When recoil-free γ-ray resonance absorption by neptunium-237 in Tl<sub>2</sub>Ag<sub>2</sub>NpS<sub>4</sub> (space group C2/m, #12) is calculated with r2SCAN meta-GGA, the isomer shift (IS) at the Np site relative to NpAl<sub>2</sub> is 1 mm/s.
When recoil-free γ-ray resonance absorption by neptunium-237 in Sr<sub>2</sub>NpZrS<sub>6</sub> (space group P2<sub>1</sub>/c, #14) is calculated with r2SCAN+rVV10, the isomer shift (IS) at the Np site relative to NpAl<sub>2</sub> is -5 mm/s.